Simulation summary

## Ti-Ni-Al compound Ti2NiAl8 (P4/mmm, no. 123)
DFT-PBEsol results
unit cell volume (Z = 1): 167.5 Å³

## Zr4S7Se (P3m1)
PET-MAD-S 1.6+D3(BJ) (machine-learned potential) results
unit cell volume: 276.7 Å³
number of formula units Z: 1

## Ca-Mg-In compound CaMgIn (I4/mmm, no. 139)
DFT-r2SCAN results
unit cell volume (12 atoms): 339.5 Å³

## strontium barium zirconium oxide (SrBaZr2O6) (P4/mmm, no. 123)
DFT-PBEsol results
unit cell volume (10 atoms): 143.7 Å³

## Ca4AsS2Cl (I4/mmm)
WC results
unit cell volume: 379.6 Å³
number of formula units Z: 2

## Tl2S2Te (Cmc2_1, no. 36)
DFT-PBEsol results
unit cell volume: 533.1 Å³
number of formula units Z: 4

## FeIn2Se4 (I-42m)
DFT-PBEsol results
unit cell volume (Z = 2): 374.0 Å³

## B1 CdTe
DFT-PBEsol results
unit cell volume: 216.8 Å³
number of formula units Z: 4
volume per atom: 27.10 Å³